First-principles data

Compound & Symmetry & Case & Functional & Remark & Result \\
\hline
CsEuS$_{2}$ & P6$_{3}$/mmc & - & r²SCAN+rVV10 & - & total magnetic moment per atom 1.50 μB/atom \\
CaInAlS$_{4}$ & Cmcm & at 300 K & r2SCAN & - & phonon thermal conductivity (κ$_{ph}$) 4.9 W/m-K; lattice contribution to thermal conductivity in the isotopically pure limit 4.9 W/m-K; lattice thermal conductivity including grain-boundary scattering (100 nm grains) 3.3 W/m-K; phonon thermal diffusivity D$_{ph}$ 3.2 mm²/s; heat capacity at constant volume (C$_{v}$) 1.52 MJ/(m³ K); specific-heat-weighted anharmonic phonon linewidth in percent of frequency 1.9 \\
Bi$_{12}$SnO$_{20}$ & I23 & point defect Sn$_{\mathrm{Bi}}$ & r²SCAN with HSE06 band edges & - & emission linewidth at 300 K for hole capture by the -1 charge state 0.56 eV \\
UPa2K2Se6 & C2/m & - & r²SCAN+rVV10 & - & U 5f PDOS per atom integrated over occupied states 3.1; mean energy of the filled uranium 5f states measured from the Fermi level -0.78 eV; Se 4p PDOS per atom integrated over occupied states 4.6; mean energy of the filled selenium 4p states measured from the Fermi level -3.65 eV \\
LTO Nd$_{2}$NiO$_{4}$ & - & - & r²SCAN+U & 4f levels left out & hull distance 28 meV per atom; ρ 7.44 g/cm^3; net moment of the non-4f electrons 0.00 μB per formula unit \\
Ba$_{3}$CaRh$_{2}$O$_{9}$ & P$\bar{3}$m1 & - & r2SCAN & - & mean atomic volume 13.9 Å³/atom \\
TaMnSi & P-62m & - & r2SCAN & - & shear modulus μ 113 GPa; elastic modulus (E) 276 GPa; Poisson's ratio σ 0.23; ρ 10.4 g/cm^3; bulk modulus −V(∂P/∂V) 170 GPa; Ranganathan–Ostoja-Starzewski anisotropy index 1.0 \\
NbIr$_{3}$In$_{2}$ & P4/mmm & - & r2SCAN & - & (ρλ)_max (worst transport axis) 10.9 ×10⁻¹⁶ Ω m² \\